DFT results

1. full-Heusler VFe2Ga: PET-OMAD-S (machine-learned potential) softest optical mode frequency at q = 0 (negative if unstable) 221.1 1/cm, average linear thermal expansion coefficient at room temperature 8.906 ppm/°C, Grüneisen parameter at room temperature 1.865, Cp at room temperature 90.56 J/(mol K), entropy at 298.15 K 96.48 J/(mol K)